We ran hybrid DFT (HSE06) on the (110) surface of Mg2AuAg (Fm-3m) (9.2 Å film) (remark: doubtful: it includes the strain energy of another functional's geometry) and found that its surface energy is 0.92 J/m2.
When the (001) surface of GeF2 (P212121) (ending in F over Ge) is calculated with r²SCAN+rVV10, the surface energy is 0.28 J/m2.
When Cd<sub>5</sub>Ga<sub>2</sub>Sb<sub>2</sub>S<sub>5</sub>(010) (Imm2, No. 44) is calculated with r²SCAN+rVV10, the surface energy is 0.52 J/m2.
When Rb<sub>2</sub>OsO<sub>2</sub>F<sub>4</sub>(301) (I4/mmm, No. 139) is calculated with r²SCAN+rVV10, the surface energy is 0.25 J/m2.